Calculated properties

At the Boltzmann equation in r²SCAN+rVV10 level, MgBe2Te3 in Cc shows a lattice thermal conductivity anisotropy ratio κ_max/κ_min at room temperature (BTE, r2SCAN) of 1.09, a r2SCAN BTE phonon thermal conductivity κph in the direction of poorest heat conduction at room temperature of 14.66 W m⁻¹ K⁻¹, a mean phonon Γ/ω (r2SCAN+vdW, 300 K) of 0.5 % and an average lattice thermal conductivity at room temperature from the Boltzmann transport equation with r2SCAN of 15.46 W m⁻¹ K⁻¹. According to EAM (force field), Cu2Co2PtNi in P4/mmm ((001) biaxial strain, ε = -1%) has a lowest ω_opt(Γ) (< 0 if imaginary) of 75.21 cm-1. According to DFT-HSE06, dimanganese boride in I4/mcm (at 8 gigapascals) has a lowest ω_opt(Γ) (< 0 if imaginary) of -49.98 cm-1. At the DFT-r2SCAN level, wadsleyite (magnesium orthosilicate) in Imma shows a mean Mg on-site force constant of 196 N/m, a mean Si on-site force constant of 686 N/m and a mean O on-site force constant of 295 N/m. At the MACE-MPA-0 (machine-learned potential) level, ZnSc2GeO6 in P4/mmm shows a heat of formation of -2.0 eV per atom. According to r²SCAN+rVV10, Cd3PBrI2 in Pm (ε = +1.5% along [010], all other strain components zero) has a theoretical minimum direct band gap of 1.721 eV. According to DFT-r2SCAN, PdAu6 in P4/mmm has a bare Drude plasma energy of 6.25 eV, a minimum principal-axis bare plasma energy ħω_p,min of 5.99 eV, a −ε′/ε″ (633 nm) of 0.40, a solar absorptance at zero transmittance of 36 %, a visible transmittance T_vis at a film thickness of 10 nm of 31 % and a hyperbolic window width of 0.00 eV. According to r²SCAN with the coupling to phonons, YMgGa3 in I-4m2 (spin-orbit: if heavy) has a r2SCAN electronic specific heat coefficient γ, including any spin-orbit correction of 9.51 mJ/(mol K²).